{"compound": "PtI2", "space_group": "R-3", "method": "HSE06+D3", "volume [Å³ per atom]": 30.6}
{"compound": "Hf6C5As2", "space_group": "R-3m", "method": "r2SCAN+rVV10", "volume [Å³ per atom]": 14.8}